Calculated properties

1. RbK2ScV2O8 (P-3m1, trigonal): r2SCAN+rVV10 volume of the conventional unit cell (14 atoms) 213.4 Å³